Simulation summary

* La12Ni6Au in No. 204: r2SCAN distance to the convex hull 4 meV atom⁻¹, cohesive energy (E_coh) 4.42 eV atom⁻¹, DOS at the Fermi level 0.82 per eV per atom, bare electronic specific heat coefficient γ 36.9 mJ/(mol K²), crystal density 7.15 g/cm³, heat of formation with spin-orbit effects included -0.289 eV atom⁻¹
* Y6C2NSe3 in No. 12: r2SCAN distance to the convex hull 7 meV atom⁻¹, cohesive energy (E_coh) 5.97 eV atom⁻¹, DOS at the Fermi level 0.19 per eV per atom, bare electronic specific heat coefficient γ 5.4 mJ/(mol K²), crystal density 5.68 g/cm³